First-principles data

We ran r2SCAN meta-GGA on K2RuTaO6 [Fm-3m] and found that its D$_{calc}$ is 6.22 g cm⁻³.
We ran r²SCAN+rVV10 on Hg2Mo3Te3 [P-6m2] and found that its D$_{calc}$ is 8.03 g cm⁻³, its formation energy ΔE$_{cp}$ relative to the most competing phases is 84 meV per atom, its atomization energy per atom is 3.48 eV/atom and its N(E$_{F}$) is 0.59 per eV per atom.